With r2SCAN meta-GGA, we obtain for SrCePuN₃ (#11) a N_v at room temperature of 5.8e+20 cm⁻³, a ΔE to next VB (same spin) of 0.00 eV and a ΔE to VB top of opposite spin of 1.38 eV.
With r²SCAN+U+rVV10, we obtain for Cs₂RbTiBr₆ (#59) a N_v at room temperature of 1.3e+20 cm⁻³, a ΔE to next VB (same spin) of 0.00 eV and a ΔE to VB top of opposite spin of 1.10 eV.
With r²SCAN+U, we obtain for Mg₂Mn₃O₈ (#160) a N_v at room temperature of 5e+20 cm⁻³, a ΔE to next VB (same spin) of 0.00 eV and a ΔE to VB top of opposite spin of 0.32 eV.
With r2SCAN meta-GGA, we obtain for KNaGdNbO5 (P4/nmm) a N_v at room temperature of 5.9e+19 cm⁻³, a ΔE to next VB (same spin) of 0.63 eV and a ΔE to VB top of opposite spin of 0.58 eV.
Calculations on Cr₂P₅O₁₆ (#13) with r²SCAN+U yield a N_v at room temperature of 1.6e+20 cm⁻³, a ΔE to next VB (same spin) of 0.00 eV and a ΔE to VB top of opposite spin of 0.99 eV.
With r²SCAN+U, we obtain for NiIrF6 (P-31c) a N_v at room temperature of 7.6e+20 cm⁻³, a ΔE to next VB (same spin) of 0.00 eV and a ΔE to VB top of opposite spin of 0.15 eV.
With r²SCAN+rVV10, we obtain for C₁₀H₈CoN₁₄ (#15) a N_v at room temperature of 9.2e+20 cm⁻³ and a ΔE to next VB (same spin) of 0.01 eV.
With r²SCAN+U, we obtain for TlCoGaF₆ (#5) a N_v at room temperature of 1.9e+21 cm⁻³, a ΔE to next VB (same spin) of 0.04 eV and a ΔE to VB top of opposite spin of 0.51 eV.
With r2SCAN meta-GGA, we obtain for GaCrV₃Se₈ (#160) a N_v at room temperature of 2.3e+20 cm⁻³, a ΔE to next VB (same spin) of 0.00 eV and a ΔE to VB top of opposite spin of 0.34 eV.
With r²SCAN+rVV10, we obtain for C₂₄H₂₄MnN₆O₈S₂ (#2) a N_v at room temperature of 7.7e+19 cm⁻³, a ΔE to next VB (same spin) of 0.43 eV and a ΔE to VB top of opposite spin of 0.60 eV.
Calculations on TlUBr₄ (#15) with r²SCAN+U yield a N_v at room temperature of 3.5e+19 cm⁻³, a ΔE to next VB (same spin) of 0.10 eV and a ΔE to VB top of opposite spin of 1.44 eV.
Calculations on MgCoMn3O8 (R-3m) with r²SCAN+U yield a N_v at room temperature of 5.1e+20 cm⁻³, a ΔE to next VB (same spin) of 0.05 eV and a ΔE to VB top of opposite spin of 0.04 eV.